Simulation summary

According to PBEsol, CuAgCl2 (P-4m2) has a unit cell volume (Z = 1) of 86.33 Å³.

At the PBEsol level, R-Nb2O5 shows a unit cell volume (14 atoms) of 194.1 Å³ and a volume per atom of 13.86 Å³.